{"compound": "magnesium germanium nitride (MgGeN2)", "space_group": "P3m1", "system": "(0001) biaxial strain, ε = +0.8%", "method": "PET-MAD-S 1.6 (machine-learned potential)", "average lattice thermal conductivity at room temperature [W m⁻¹ K⁻¹]": 49.52, "phonon thermal conductivity perpendicular to the c-axis at room temperature [W m⁻¹ K⁻¹]": 53.71, "κ_ph ∥ c at room temperature [W m⁻¹ K⁻¹]": 41.13, "κ_l,avg (300 K, no isotope scattering) [W m⁻¹ K⁻¹]": 54.90}